| crystal | symmetry | theory | isotropic modulus of rigidity [GPa] | isotropic modulus of elasticity E [GPa] | effective isotropic Poisson ratio | stiffness matrix element C11 [GPa] | stiffness matrix element C12 [GPa] | stiffness matrix element C13 [GPa] | observed |
|---|---|---|---|---|---|---|---|---|---|
| cubic Cl3CsPb | Pm-3m, No. 221 | AM05 | 9.63 | 25.2 | 0.310 | 50.9 | 7.7 | 7.7 | shear modulus = 5.67 GPa (cubic perovskite, single crystal, 323 K, isotropic Hill average from single-crystal elastic constants, ultrasonic pulse), Poisson's ratio = 0.373 (cubic perovskite, 323 K, Hill average of single-crystal constants, pulse ultrasonic elastic constants) |
| SrGeO3 | Pm-3m | vdW-DF-cx | 129 | 311 | 0.209 | 314 | 111 | 111 | - |
| FLi | - | r2SCAN | 57.8 | 139 | 0.202 | 139 | 46.9 | 46.9 | shear modulus = 48.82 GPa (rock salt, 295 K, adiabatic, Hill average from single-crystal constants, ultrasonic pulse), Young's modulus = 116 GPa (cubic, polycrystal, 293 K, isotropic average from single-crystal data), Poisson's ratio = 0.225, C11 = 111 GPa (rock-salt, single crystal, 293 K), C12 = 42 GPa (300 K) |
| NaTl-type InLi | - | AM05 | 13.6 | 36.3 | 0.336 | 41.3 | 34.7 | 34.7 | C11 = 56 GPa, C12 = 41.69 GPa (single crystal, 293 K, ultrasonic) |